First-principles data

r2SCAN+U predicts that orthorhombic calcium uranium oxide CaU2O6 (Immm) has an electron effective mass of 2.00 m₀.
r²SCAN predicts that rhombohedral calcium titanium tantalum nitride Ca3TiTa3N8 (R-3m) has an EFG asymmetry parameter η at the Ta site of 0.61, a magnitude of CQ(Ta) of 871 MHz and a highest zero-field quadrupole resonance frequency of the Ta nuclei of 179 MHz.